Q: What does DFT-r2SCAN give for ScSn2O3F (space group Cm)?
A: The bulk modulus B is 27 GPa.

Task: estimate the DFT-r2SCAN result for Ba5Ge4 (space group C2/m).
Answer: second-order elastic constant C44 30.6 GPa, second-order elastic constant C55 16.6 GPa, second-order elastic constant C66 20.7 GPa, second-order elastic constant C15 -4.2 GPa, second-order elastic constant C25 1.1 GPa and second-order elastic constant C35 -12.7 GPa

Q: What does DFT-r2SCAN give for a (11-20)-oriented surface of CsRbZn2P2 (space group P-3m1) (t_film = 8.1 Å)?
A: The specific surface energy is 0.4 J m-2.

Task: estimate the r2SCAN+rVV10 result for Cr2Te2Se (space group R-3m).
Answer: principal EFG component Vzz at the Se site 0.94 ×10²¹ V/m² and (Vxx − Vyy)/Vzz at the Se site 0.00

Task: estimate the BEEF-vdW result for HfS (space group I41md) (-3% (001) biaxial strain, out-of-plane dimension fixed).
Answer: lowest zone-centre optic mode frequency (negative when imaginary) 131.0 1/cm

Q: What does r2SCAN+rVV10 give for the TiSe2/single-layer Bi2Se3 junction?
A: The unrelaxed separation energy per unit area is 0.249 J m-2, the height of the monolayer above the substrate surface is 3.33 angstrom, the contact work function is 5.52 eV and the vacuum level (VL) shift due to the added sheet is -0.101 eV.

Task: estimate the DFT-r2SCAN result for Ba2Nb5O9 (space group P4/mmm) (at 300 K).
Answer: median phonon MFP for thermal transport 24 nm, median vg of heat-carrying phonons 3.1 km s⁻¹ and median relaxation time τ of the heat carriers 9.4 ps

Q: What does DFT-r2SCAN give for K3ZnH5 (space group I4/mcm)?
A: The electron effective mass in the ab plane is 1.1 mₑ and the electron m* (∥ c) is 0.53 mₑ.

Task: estimate the DFT-r2SCAN result for LaYCu2O2Se2 (space group P4mm).
Answer: bulk modulus B 86 GPa

Task: estimate the r2SCAN+rVV10 result for Mo3Se2S4 (space group P-6m2).
Answer: electron DOS mass mde 2.3 mₑ, effective density of states in the conduction band at room temperature 8.9e+19 cm⁻³, splitting between the lowest and second-lowest conduction bands 0.00 eV, hole effective mass mh* 1.1 mₑ, mh* (DOS) 1.0 mₑ and effective density of states in the valence band at room temperature 2.6e+19 cm⁻³

Task: estimate the DFT-r2SCAN result for Fe2Pt3Ni (space group C2/m).
Answer: volume 14 Å³/atom

Q: What does DFT-HSE06 give for a C(O)-Ti(Zr) pair in monoclinic ZrO2 (space group P21/c) (remark: the host may rearrange around C_O–Ti_Zr(+6); C_O–Ti_Zr(+6) may not be converged)?
A: The metastable (5+/6+) charge transition level above the VBM is 2.77 eV and the metastable (5+/6+) charge transition level below the CBM is 2.43 eV.

Task: estimate the r2SCAN+rVV10 with HSE06 band edges result for the As(Se) defect in InSbSe (space group Pm) (position 1a, x/a = 0.6, y/b = 0, z/c = 0.86).
Answer: (-/0) charge transition level above the VBM 0.12 eV and (-/0) charge transition level below the CBM 1.24 eV

Task: estimate the r2SCAN with HSE06 band edges result for the Ti(i) defect in TiAs2O7 (space group C2/c) (in the growth regime where the defect forms most readily) (remark: further charges may be stable).
Answer: formation energy in the +4 charge state with the Fermi level at the valence band maximum -7.84 eV and formation energy in the +3 charge state with the Fermi level at the valence band maximum -5.48 eV

Task: estimate the r2SCAN and HSE06 result for CrThS3 (space group Pnma).
Answer: static relative permittivity 21

Q: What does DFT-r2SCAN give for Pd9Au2Sn (space group P4/mmm)?
A: The mean imaginary dielectric constant ε₂ due to interband transitions at wavelengths of 800 to 2500 nm is 56.

Q: What does DFT-r2SCAN give for Zr3Mn2Ni (space group P4/mmm)?
A: The second-order elastic constant C11 is 162 GPa, the second-order elastic constant C12 is 52.6 GPa, the second-order elastic constant C13 is 80.1 GPa, the second-order elastic constant C33 is 134 GPa, the second-order elastic constant C44 is 59.1 GPa and the second-order elastic constant C66 is 46.8 GPa.

Q: What does DFT-PBEsol give for SrZn3Al4 (space group P4/mmm) (remark: without LO-TO splitting)?
A: The highest-frequency Γ mode without LO–TO splitting is 286 1/cm.

Task: estimate the r2SCAN+rVV10 result for ZrHSI (space group R3m).
Answer: theoretical minimum direct energy gap 2.31 eV and theoretical electronic band gap Eg with SOC included 2.01 eV

Task: estimate the PBEsol + spin-orbit coupling result for ThRhSn (space group P-62m).
Answer: relative increase in electrical resistivity with temperature at room temperature 0.34 % per K, resistivity ρ at T = 77 K 9.4 uOhm cm, 8 nm wire resistivity at room temperature along the best of three axes 47 uOhm cm, electronic mean free path λ at room temperature weighted by contribution to the current 12 nm, Drude lifetime τD at room temperature 25 fs and electronic contribution to the thermal conductivity at room temperature (Wiedemann–Franz law) 16 W/mK

Q: What does DFT-r2SCAN give for Li3AlAs2 (space group Ibam)?
A: The E_hull is 0.0 meV/atom, the cohesive energy (E_coh) is 3.11 eV/atom and the D_calc is 3.07 g cm⁻³.
In the lab, Li3AlAs2 (orthorhombic CaF2 superstructure, Ibca) shows a density of 2.99 g/cm³ (pycnometry).

Task: estimate the DFT-r2SCAN result for SrZn2Ge2 (space group P4/nmm).
Answer: electronic density of states at the Fermi level N(EF) 0.22 per eV per atom

Task: estimate the r2SCAN+rVV10 result for Ba2AlSbSe5 (space group Cmc21) (temp. 300 K).
Answer: median speed of heat-carrying phonons along the lowest-κ direction 1.2 km s⁻¹ and median relaxation time τ of the heat carriers in the most thermally resistive direction 7.2 ps

Q: What does DFT-r2SCAN give for MnPt2Cu (space group I4/mmm)?
A: The shortest Mn–Pt distance is 2.68 angstrom and the shortest Pt–Cu distance is 2.68 angstrom.

Task: estimate the r2SCAN+rVV10 result for KP15 (space group P-1).
Answer: average Bader charge of K 0.81 e and average Bader charge of P -0.05 e

Task: estimate the r2SCAN+rVV10 result for a (1 1 6)-oriented surface of Zr3Co2Pd2In2Sb (space group I-4m2).
Answer: work function φ 4.2 eV

Q: What does DFT-r2SCAN give for Ta2VRu (space group Fm-3m)?
A: The Fermi-level DOS projected onto Ta 5d orbitals (per eV per Ta atom) is 0.31, the Fermi-level DOS projected onto V 3d orbitals (per eV per V atom) is 0.77 and the Fermi-level DOS projected onto Ru 4d orbitals (per eV per Ru atom) is 0.20.

Q: What does revTPSS give for LiLu2AuO2Te2 (space group P-4m2) (remark: doubtful)?
A: The harmonic average of the effective mass of holes over crystal directions is 0.411 mₑ.

Task: estimate the r2SCAN+rVV10 result for Cs2KLiSe2 (space group Ibam).
Answer: formation energy -1.3 eV/atom

Task: estimate the DFT-r2SCAN result for beta-CuSCN (space group P63mc).
Answer: static relative permittivity 5

Q: What does r2SCAN+rVV10 give for NaTlSe (space group Pnma)?
A: The volume is 28 Å³/atom.

Q: What does DFT-r2SCAN give for Rh2CrGe (space group Fm-3m)?
A: The shortest Rh–Cr distance is 2.61 angstrom and the shortest Rh–Ge distance is 2.61 angstrom.